Calculated properties

r2SCAN predicts that Sr3Hf2TiO9 (P-3m1) has an EFG tensor eigenvalue V$_{zz}$ for Hf of -1.22 ×10²¹ V/m², an asymmetry parameter η of the Hf EFG tensor of 0.00, a size of the Hf NMR quadrupolar coupling C$_{Q}$ of 99.7 MHz, a highest NQR transition frequency for Hf of 21.4 MHz, an EFG tensor eigenvalue V$_{zz}$ for Ti of 0.31 ×10²¹ V/m² and an asymmetry parameter η of the Ti EFG tensor of 0.00.
HSE06+SOC predicts that positive charge carriers (holes) in orthorhombic LaYO$_{3}$ (Imma) has a S at carrier concentration 1e+18 cm⁻³ and T = 300 K of 544 μV K⁻¹, a S at carrier concentration 1e+19 cm⁻³ and T = 300 K of 348 μV K⁻¹, a S at carrier concentration 1e+20 cm⁻³ and T = 300 K of 169 μV K⁻¹ and a S at carrier concentration 1e+21 cm⁻³ and T = 300 K of 87 μV K⁻¹.
r2SCAN predicts that rhombohedral Zr$_{3}$Pd$_{2}$Al$_{7}$ (R$\bar{3}$m) has an imaginary dielectric function ε$_{2}$ (interband only) at 0.5 eV of 41, an imaginary dielectric function ε$_{2}$ (interband only) at 0.75 eV of 35, an imaginary dielectric function ε$_{2}$ (interband only) at 1 eV of 25, an imaginary dielectric function ε$_{2}$ (interband only) at 1.25 eV of 28, an imaginary dielectric function ε$_{2}$ (interband only) at 1.5 eV of 28 and an imaginary dielectric function ε$_{2}$ (interband only) at 2 eV of 23.
r2SCAN+rVV10 predicts that ZrSe2 (P-3m1) (temperature: 300) has a largest principal value of the r2SCAN BTE lattice thermal conductivity tensor at room temperature of 11.04 W/(m K), a Tr(κ$_{L}$)/3 of the isotopically pure material at room temperature (BTE, r2SCAN functional) of 8.24 W/(m K), a proportion of heat-carrying phonon scattering due to four-phonon interactions in an r2SCAN BTE calculation at room temperature of 6.5 %, a mean free path above which phonons carry half of the heat at room temperature (Boltzmann transport, r²SCAN) of 53.4 nm, a lattice thermal conductivity κ$_{a}$ at room temperature from r2SCAN BTE calculations of 11.04 W/(m K) and a lattice thermal conductivity along the b axis at room temperature (BTE, r2SCAN) of 11.04 W/(m K).
r2SCAN predicts that Ni3Pt2B2 (C2/m) has a DOS at the Fermi level (SOC included) of 0.44 per eV per atom and a cohesive energy E$_{c}$ including the spin-orbit interaction of 5.42 eV atom⁻¹.
r2SCAN predicts that Pt7Ni (Fm-3m) (-1% biaxial strain in the (001) plane) (remark: doubtful) has a magnetic moment of 0.41 μB/atom.
HSE06 gives tetragonal Rb$_{2}$CdGeTe$_{4}$ (I$\bar{4}$2m) an enthalpy of formation of -0.70 eV atom⁻¹.
r2SCAN+SOC predicts that Zn2Si2As3P (C2) has an equilibrium electron-hole pair density of the undoped crystal at 900 K of 1.3e+16 per cm³.
r2SCAN predicts that monoclinic Hf$_{2}$Ta$_{2}$C$_{3}$ (C2/m) has an unscreened plasma energy of the conduction electrons of 3.59 eV, a lowest bare plasma energy over all polarisations of 2.81 eV, a ħω of the lowest plasmon of 21.87 eV, a solar energy absorption of an opaque layer of 46 %, a visible light transmission (VLT) through a 10 nm film of 28 % and a width of the hyperbolic frequency range of 0.00 eV.
r2SCAN+rVV10 predicts that triclinic C$_{16}$H$_{12}$F$_{6}$N$_{2}$O$_{2}$Pd (P$\bar{1}$) has a calculated minimum direct band gap of 2.62 eV.
PET-OMAD-S (machine-learned potential) predicts that Ga substituting for Al in Ta4NiAl (P4/mcc) (1 in 4) has a substitution energy E$_{sub}$ of -0.39 eV.
LDA gives Cr3C2 (Pnma) an elastic stiffness coefficient c$_{33}$ of 571 GPa, an elastic stiffness coefficient c$_{44}$ of 263 GPa and an elastic stiffness coefficient c$_{66}$ of 275 GPa.
r2SCAN predicts that tetragonal Sr$_{2}$MgPd$_{4}$Ga$_{3}$ (P$\bar{4}$m2) has a DOS at the Fermi level of 0.49 per eV per atom.
HSE06 predicts that trigonal TlZnRhI$_{6}$ (P312) has a lowest q = 0 optical phonon frequency ν$_{opt}$ (minus sign if imaginary) of 20.26 cm^-1.
r2SCAN+rVV10 predicts that amorphous Sn–Ge–Se (5 at.% Sn, 26 at.% Ge and 69 at.% Se) (remark: a learned potential made the glass) has a harmonic specific heat at 500 K of 0.308 J/g·K and a harmonic specific heat at 600 K of 0.310 J/g·K.
r2SCAN+rVV10 predicts that Cs3NaPu2Cl9 (#164) has a volume per atom of 32.5 Å^3/atom.